Simulation summary

Q: What does PET-MAD-S 1.6 (machine-learned potential) give for orthorhombic BaAlInPo<sub>4</sub> [I222]?
A: The conventional cell volume (14 atoms) is 553.7 Å³.

Task: estimate the rev-vdW-DF2 result for orthorhombic BiF<sub>3</sub> [Cmcm].
Answer: volume of the unit cell 219.7 Å³ and number of formula units Z 4

Task: estimate the r2SCAN meta-GGA result for tetragonal BaLa<sub>2</sub>CdS<sub>5</sub> [I4/mcm].
Answer: unit cell volume 924.4 Å³ and number of formula units Z 4

Q: What does r2SCAN meta-GGA give for InGaAl₂O₆ [C2/c]?
A: The unit-cell volume is 463.6 Å³ and the number of formula units Z is 4.

Q: What does HSE06 hybrid DFT give for orthorhombic LaLuCo<sub>2</sub>Si<sub>2</sub> [Imma]?
A: The cell volume is 444.4 Å³, the number of atoms in the cell is 24 and the volume per atom is 18.52 Å³.

Task: estimate the TM result for tetragonal RuNi<sub>2</sub>AgAl<sub>4</sub> [P4/mmm].
Answer: unit cell volume (Z = 1) 104.5 Å³ and volume per atom 13.06 Å³

Task: estimate the r2SCAN meta-GGA result for monoclinic K<sub>2</sub>NaSbF<sub>6</sub> [P2<sub>1</sub>/c].
Answer: volume of the conventional unit cell 331.6 Å³ and number of formula units Z 2

Q: What does r2SCAN+D3(BJ) give for monoclinic InGa<sub>2</sub>S<sub>4</sub> [Pm]?
A: The volume of the conventional unit cell is 283.0 Å³ and the number of formula units Z is 2.

Task: estimate the DFT (PBE) result for rock salt NbC.
Answer: volume of the unit cell 90.24 Å³, number of formula units Z 4 and volume per atom 11.28 Å³

Task: estimate the WC result for CrBO4 [I-4].
Answer: unit cell volume (Z = 2) 147.9 Å³

Q: What does DFT (PBEsol) give for rhombohedral BaPbO<sub>2</sub> [R-3m] (remark: doubtful)?
A: The cell volume V (hexagonal axes) is 281.9 Å³, the number of formula units Z is 3 and the volume per atom is 23.49 Å³.

Q: What does PET-MAD-S 1.6 (machine-learned potential) give for In2Al2P3As [P-4m2]?
A: The unit cell volume is 188.8 Å³, the number of atoms in the cell is 8 and the volume per atom is 23.59 Å³.

Task: estimate the r2SCAN+U+rVV10 result for monoclinic MnSnBr<sub>4</sub> [C2/m].
Answer: cell volume V 365.6 Å³, number of atoms in the cell 12 and volume per atom 30.47 Å³

Task: estimate the r2SCAN meta-GGA result for tetragonal HfZr<sub>2</sub>Pt<sub>4</sub>Sb<sub>4</sub> [I-42m].
Answer: conventional cell volume (Z = 2) 507.8 Å³

Task: estimate the DFT (PBE) result for CoFe [Pm-3m].
Answer: volume of the unit cell (Z = 1) 23.12 Å³

Task: estimate the DFT (PBEsol) result for Ag2ClBr [P3m1].
Answer: volume of the conventional unit cell 108.9 Å³ and number of formula units Z 1